Calculated properties

K3LaAs2 (Ibam); DFT-r2SCAN; net magnetic moment: 0.00 μB per formula unit
VSe (P63mc, No. 186); DFT-PBEsol (remark: another spin order may be lower); net magnetic moment: 3.00 μB per formula unit
dwornikite (NiSO4·H2O); vdW-DF-cx (remark: in its own antiferromagnetic order); net magnetic moment: 0.00 μB per formula unit
Ti2TaVO8 (Imm2); DFT-r2SCAN (remark: another spin order may be lower); net magnetic moment: 2.00 μB per formula unit
CoCu (R-3m, No. 166); WC (remark: other calculations of this phase find no net moment); net magnetic moment: 1.52 μB per formula unit
LuTi2Mn3 (P4/mmm, No. 123); PBEsol+U (remark: another spin order may be lower); net magnetic moment: 3.38 μB per formula unit
MnRu4Ga2Ge6 (I4122); DFT-r2SCAN; net magnetic moment: 0.00 μB per formula unit
Li3RhH4 (I4/mmm, No. 139); DFT-r2SCAN; net magnetic moment: 0.00 μB per formula unit
WTi3O8 (C2/m, No. 12); AM05+U (remark: other calculations of this phase find no net moment); net magnetic moment: 1.58 μB per formula unit
Hf2Ag3B3 (Imm2, No. 44); DFT-r2SCAN; net magnetic moment: 0.00 μB per formula unit
Li3MnNbO5 (P-1, No. 2); r2SCAN+U; net magnetic moment: 0.00 μB per formula unit
Ac6PdI10 (P-1, No. 2); r2SCAN+rVV10; net magnetic moment: 0.00 μB per formula unit
MnO2 (Pnnm); r2SCAN+SOC; net magnetic moment: 0.00 μB per formula unit
α-TiCl3 (R-3); DFT (LDA); net magnetic moment: 1.00 μB per formula unit
KSnGeH (P3m1, No. 156); DFT-HSE06; net magnetic moment: 0.00 μB per formula unit
Sr19SiO20 (P21); DFT-r2SCAN; net magnetic moment: 0.00 μB per formula unit
Cs2RbMn2F9 (P63/mmc, No. 194); PBE+U (remark: another spin order may be lower); net magnetic moment: 7.99 μB per formula unit
D03 Fe3Ga (Fm-3m); PBEsol+SOC; net magnetic moment: 5.90 μB per formula unit
PdGeTeO6 (P312, No. 149); DFT-r2SCAN; net magnetic moment: 0.00 μB per formula unit
ZnZr4N6 (C2/m, No. 12); DFT-PBEsol; net magnetic moment: 0.00 μB per formula unit
CrZn4Ir4 (Cm, No. 8); DFT (LDA) (remark: another spin order may be lower); net magnetic moment: 1.53 μB per formula unit
VPt4Zn3 (P4/mmm, No. 123); DFT-r2SCAN; net magnetic moment: 0.00 μB per formula unit
Ba4Bi3Po5 (P-3m1, No. 164); r2SCAN+rVV10; net magnetic moment: 0.00 μB per formula unit
Be3TeSe2 (P31); r2SCAN+rVV10; net magnetic moment: 0.00 μB per formula unit